Computed values

PBEsol+DMFT gives a freestanding sheet of Ni2Te3V (space group P2_1/m) (1 monolayer) an electronic heat capacity coefficient of 8.580 mJ/(mol K²). PBEsol+DMFT predicts that Co2ScSn (space group Fm-3m) (under 10 GPa pressure) has an electronic heat capacity coefficient of 30.740 mJ/(mol K²). PBEsol+DMFT predicts that CoGa2MgSr (space group P4/mmm) has an electronic heat capacity coefficient of 13.005 mJ/(mol K²). PBEsol+DMFT gives GaRh2Ta (space group P4/mmm) an electronic heat capacity coefficient of 4.452 mJ/(mol K²). PBEsol+DMFT gives Al3Co4Ge (space group Pmmm) (-2% strain applied along the [001] axis) an electronic heat capacity coefficient of 16.088 mJ/(mol K²). PBEsol+DMFT gives AuInNi2 (space group P4/mmm) an electronic heat capacity coefficient of 3.448 mJ/(mol K²). PBEsol+DMFT predicts that Rh4YZnZr2 (space group R-3m) has an electronic heat capacity coefficient of 14.264 mJ/(mol K²). PBEsol+DMFT gives Re2Co3Zn (space group P-3m1) an electronic heat capacity coefficient of 59.442 mJ/(mol K²). PBEsol+DMFT gives the B4CrTa(11-20) surface (space group P6/mmm) (film thickness 4.6 Å) an electronic heat capacity coefficient of 5.556 mJ/(mol K²). PBEsol+DMFT predicts that the Nb4W5(100) surface (space group I4/mmm) (film thickness 4.8 Å) has an electronic heat capacity coefficient of 31.275 mJ/(mol K²). PBEsol+DMFT predicts that the CaNi3Sb2(100) surface (space group C2/m) (film thickness 7.1 Å) has an electronic heat capacity coefficient of 17.880 mJ/(mol K²). PBEsol+DMFT predicts that HfMg2NP3Ti (space group C2/m) has an electronic heat capacity coefficient of 2.416 mJ/(mol K²). PBEsol+DMFT gives AlPd3 (space group P6_3/mmc) an electronic heat capacity coefficient of 2.796 mJ/(mol K²). PBEsol+DMFT gives Ni2SbZr2 (space group P4/mbm) an electronic heat capacity coefficient of 6.345 mJ/(mol K²). PBEsol+DMFT predicts that Fe2InZr2 (space group P4/mbm) has an electronic heat capacity coefficient of 29.100 mJ/(mol K²). PBEsol+DMFT gives Pd4Ti (space group I4/m) an electronic heat capacity coefficient of 12.605 mJ/(mol K²). PBEsol+DMFT predicts that Rh4Co (space group I4/m) has an electronic heat capacity coefficient of 32.910 mJ/(mol K²). PBEsol+DMFT gives Co3In (space group Pm-3m) an electronic heat capacity coefficient of 105.68 mJ/(mol K²). PBEsol+DMFT predicts that NbCoNiAl (space group F-43m) (-1.5% biaxial strain in the (001) plane, other dimensions held) has an electronic heat capacity coefficient of 16.608 mJ/(mol K²). PBEsol+DMFT gives Hf4NbS8Te2 (space group P3m1) (+1% strain applied along the [11-20] axis) an electronic heat capacity coefficient of 12.69 mJ/(mol K²). PBEsol+DMFT gives Co4STe3 (space group P4mm) an electronic heat capacity coefficient of 35.040 mJ/(mol K²). PBEsol+DMFT gives IrN2RhSr2 (space group Pmmm) an electronic heat capacity coefficient of 6.474 mJ/(mol K²). PBEsol+DMFT gives Co6MnPt (space group Pmm2) an electronic heat capacity coefficient of 98.40 mJ/(mol K²). PBEsol+DMFT predicts that Ti2ZnN (space group R-3m) has an electronic heat capacity coefficient of 8.484 mJ/(mol K²).